Computed values

FeSiO₃ (ferrous metasilicate) (space group Pbca, orthorhombic) by rev-vdW-DF2 (remark: it relaxed far from the starting structure) -> conventional cell volume 888.0 Å³, number of formula units Z 16
HfCuIn (space group Immm, orthorhombic) by DFT (r2SCAN) -> unit-cell volume 219.4 Å³, number of atoms in the cell 12
LaRu₂As₂ (space group P4/nmm, tetragonal) by DFT (r2SCAN) -> unit cell volume 184.4 Å³, number of formula units Z 2
alpha-nickel(II) sulfide (space group P6₃/mmc, hexagonal) by rSCAN -> volume of the conventional unit cell 52.35 Å³, number of atoms in the cell 4, volume per atom 13.09 Å³